DFT results

GdNi2Ir3 (space group No. 191) was studied in DFT-r2SCAN, where its volume of the unit cell (Z = 1) equals 94.14 Å³.
Within B3LYP, BaGa2Ge2O8 (space group No. 14) is found to have a volume of the unit cell of 849.7 Å³ and a number of atoms in the cell of 52.
Within r2SCAN+rVV10, KPaSe4 (space group No. 67) is found to have a volume of the unit cell (24 atoms) of 672.2 Å³ and a volume per atom of 28.01 Å³.
Within PET-MAD-S 1.6 (machine-learned potential), Pt2PdB (space group No. 63) is found to have a volume of the unit cell of 215.2 Å³ and a number of atoms in the cell of 16.
Hg3ZnTe4 (space group No. 160) was studied in PBEsol+D3(BJ), where its volume of the unit cell (hexagonal axes) equals 786.4 Å³ and its number of atoms in the cell equals 24.
Ga8As7P (space group P3m1) was studied in DFT-r2SCAN, where its volume of the unit cell equals 358.7 Å³ and its number of formula units Z equals 1.
Within PET-OMat-S (machine-learned potential), Ru4Co2PtNi (space group No. 38) is found to have a volume of the unit cell of 207.4 Å³ and a number of atoms in the cell of 16.
Sc4V3As3 (space group P63mc) was studied in DFT-PBE, where its volume of the unit cell equals 369.4 Å³ and its number of atoms in the cell equals 20.
HfNbMo2C4 (space group No. 25) was studied in SOGGA11, where its volume of the unit cell equals 88.70 Å³, its number of formula units Z equals 1 and its volume per atom equals 11.09 Å³.
zinc-blende yttrium nitride was studied in DFT-HSE06, where its volume of the unit cell (Z = 4) equals 145.0 Å³ and its volume per atom equals 18.13 Å³.
Within DFT-HSE06, HgZn2F6 (space group C2/m) is found to have a volume of the unit cell (18 atoms) of 252.4 Å³.
Within BEEF-vdW, Li7Ag2 (space group P-31m) is found to have a volume of the unit cell of 160.3 Å³, a number of formula units Z of 1 and a volume per atom of 17.81 Å³.